Simulation summary

We ran r2SCAN+U+rVV10 on serpentine Ge2H4Ni3O9 in P31m and found that its conventional cell volume (Z = 1) is 183.6 Å³.

We ran PBE0-1/3 on Br5FeRb2 in I4mm (remark: not the ground state) and found that its conventional cell volume is 601.9 Å³, its number of atoms in the cell is 16 and its volume per atom is 37.62 Å³.

We ran r²SCAN on CaO5Ti2 in Cmcm and found that its conventional cell volume is 474.6 Å³, its number of atoms in the cell is 32 and its volume per atom is 14.83 Å³.

We ran r2SCAN+rVV10 on Bi3Sb2Sc6Te in C2/m and found that its conventional cell volume is 622.6 Å³ and its number of atoms in the cell is 24.

We ran r2SCAN+U on Ba4CaMn2MoO12 in R3m and found that its conventional cell volume (hexagonal axes, 60 atoms) is 863.4 Å³ and its volume per atom is 14.39 Å³.

When 4H-CSi is calculated with SCAN, the conventional cell volume (Z = 4) is 82.92 Å³ and the volume per atom is 10.36 Å³.

When BiLiPu in P6_3/mmc is calculated with r²SCAN, the conventional cell volume is 151.4 Å³ and the number of atoms in the cell is 6.

When CdGaSbTe in R3m is calculated with r²SCAN, the conventional cell volume (hexagonal axes) is 382.2 Å³ and the number of formula units Z is 3.

We ran RPBE on GeO8Si3 in Cmmm and found that its conventional cell volume is 208.0 Å³, its number of formula units Z is 2 and its volume per atom is 8.666 Å³.

We ran r²SCAN on Cs2F6Si in Fm-3m and found that its conventional cell volume is 701.5 Å³ and its number of formula units Z is 4.

We ran GFN1-xTB (tight binding) on Ag in Im-3m and found that its conventional cell volume is 38.08 Å³, its number of atoms in the cell is 2 and its volume per atom is 19.04 Å³.

When S4SnZr in P-4m2 is calculated with PET-OMat-S (machine-learned potential), the conventional cell volume is 581.6 Å³ and the number of atoms in the cell is 24.

We ran PET-OMAD-S (machine-learned potential) on Zn4P2IBr in I-4 and found that its conventional cell volume (16 atoms) is 383.1 Å³.

We ran r2SCAN+D3(BJ) on Pt2Se10Zr3 in C2/m and found that its conventional cell volume (30 atoms) is 729.1 Å³ and its volume per atom is 24.30 Å³.

We ran LDA on B2 AlNi and found that its conventional cell volume is 22.77 Å³ and its number of atoms in the cell is 2.

We ran rev-vdW-DF2 on SbScSnTe4 in R3m and found that its conventional cell volume (hexagonal axes, Z = 3) is 659.0 Å³.

We ran r²SCAN on K2Cd2PoO6 in C2/m and found that its conventional cell volume is 361.2 Å³ and its number of atoms in the cell is 22.

When Ga2In2SSe2Te in Pm is calculated with r2SCAN+D3(BJ), the conventional cell volume is 223.6 Å³, the number of atoms in the cell is 8 and the volume per atom is 27.96 Å³.

We ran PET-OMat-S (machine-learned potential) on Co3Pd2RuSi3 in Amm2 and found that its conventional cell volume (Z = 2) is 225.2 Å³ and its volume per atom is 12.51 Å³.

When BaHfPt2 in Amm2 is calculated with PET-OMAD-S (machine-learned potential), the conventional cell volume is 200.7 Å³ and the number of formula units Z is 2.

When H5PdRb3 in P4/mbm is calculated with r²SCAN, the conventional cell volume is 359.6 Å³, the number of atoms in the cell is 18 and the volume per atom is 19.98 Å³.

When AuI2K in P4/mbm is calculated with PBEsol, the conventional cell volume (8 atoms) is 309.3 Å³.

When Bi2CdZn2 in P-3m1 is calculated with SevenNet-0 (machine-learned potential), the conventional cell volume is 134.4 Å³, the number of atoms in the cell is 5 and the volume per atom is 26.87 Å³.

We ran r²SCAN on Mo2W in P-3m1 and found that its conventional cell volume (3 atoms) is 47.34 Å³.